First-principles data

Crystal, Space group, Functional, "Cell volume V (hexagonal axes, 6 atoms) [Å³]"
MoPd, R-3m, OFR2, 89.35